Computed values

When Sr3Au2Zn9 (Immm) is calculated with DFT-r2SCAN, the unscreened plasma energy of free electrons is 4.27 eV, the least unscreened plasma energy over polarisations is 3.96 eV, the lowest plasmon is 10.76 eV, the plasmonic quality −ε1/ε2 at 633 nm is 0.77, the sunlight absorbed by an opaque piece is 30 % and the daylight through a 10 nm film is 28 %.